Calculated properties

r2SCAN run on Zr2Ni9Ge (zirconium nickel germanide) [P4/mmm, no. 123] finished: unscreened intraband plasma energy = 2.09 eV, minimum unscreened plasma energy over polarizations = 1.59 eV, lowest bulk plasmon energy = 16.01 eV, plasmonic figure of merit −ε′/ε″ at 633 nm = 0.20, solar absorptivity of the opaque material = 39 %, luminous transmittance of a 10 nm thick film = 17 %
r2SCAN run on LaIr6Si4 (lanthanum iridium silicide) [P-6m2, no. 187] finished: volume-specific absorption cross-section σ_abs/V of a small sphere in H₂O (400–700 nm) = 10 μm²/μm³, volume-specific absorption cross-section σ_abs/V of a small sphere in H₂O (700–1350 nm) = 4.8 μm²/μm³